DFT results

trigonal GeInS3 [No. 162] / r2SCAN+D3(BJ) / cell volume (Z = 2) 224.6 Å³ / volume per atom 22.46 Å³
CoNi5 [C2/m] / MACE-MPA-0 (machine-learned potential) / unit cell volume (12 atoms) 131.3 Å³
rhombohedral S2Se2TeZn5 [No. 160] / SG4 / unit cell volume (hexagonal axes) 663.1 Å³ / number of formula units Z 3
orthorhombic Al3N2P [No. 36] / MACE-MPA-0 (machine-learned potential) / unit cell volume 320.3 Å³ / number of formula units Z 4
monoclinic CEu2O5 [No. 5] / r²SCAN / conventional cell volume (Z = 2) 207.7 Å³
MgZnO2 [Pmn21] / PET-OMat-S (machine-learned potential) / unit cell volume (8 atoms) 102.9 Å³
InAl2N2As [P3m1] / PET-OMAD-S (machine-learned potential) / unit-cell volume (6 atoms) 94.54 Å³
tetragonal BaCaZn [No. 123] / PET-MAD-S 1.6 (machine-learned potential) / unit cell volume (Z = 2) 218.2 Å³ / volume per atom 36.36 Å³
monoclinic AsCoO6Zn2 [No. 15] / r2SCAN+U / cell volume (40 atoms) 403.6 Å³
FeB-type TiSi [Pnma] / r²SCAN / conventional cell volume 117.9 Å³ / number of formula units Z 4
rhombohedral S3SnSr [No. 148] / PBEsol / unit cell volume (hexagonal axes) 762.8 Å³ / number of formula units Z 6
monoclinic C6F6 [No. 14] / r2SCAN+D4 / conventional cell volume 284.9 Å³ / number of formula units Z 2 / volume per atom 11.87 Å³
MoSiGe [P3212] / PBEsol / volume of the conventional unit cell (Z = 3) 126.4 Å³
Fe5Co3Ni2 [C2/m] / r²SCAN / cell volume (20 atoms) 228.3 Å³
tetragonal Cs2SnTe4Zn [No. 121] / HSE06 / cell volume 633.4 Å³ / number of formula units Z 2
hexagonal LaNiSn [No. 194] / PBEsol / unit cell volume (Z = 2) 137.2 Å³
2H-SeZn / LDA / conventional cell volume 87.31 Å³ / number of atoms in the cell 4 / volume per atom 21.83 Å³
diamond cubic Si [Fd-3m] / PBE / unit cell volume (8 atoms) 163.6 Å³
trigonal AsO6SbSr [No. 162] / OFR2 / volume of the unit cell (Z = 2) 244.4 Å³ / volume per atom 13.58 Å³
Li2Ti3O7 [P21/m] / r²SCAN / unit cell volume (24 atoms) 260.9 Å³
orthorhombic Cl2LiRb [No. 63] / r2SCAN+rVV10 / unit cell volume 388.0 Å³ / number of formula units Z 4 / volume per atom 24.25 Å³
orthorhombic ordered Sc0.625Ga0.375N [No. 65] / r²SCAN / cell volume V 346.2 Å³ / number of atoms in the cell 32 / volume per atom 10.82 Å³
cubic Pb5Rh4Sn3 [No. 215] / r²SCAN / unit-cell volume (12 atoms) 278.0 Å³ / volume per atom 23.16 Å³
TiZrCr [Imma] / PBEsol / cell volume V (12 atoms) 195.6 Å³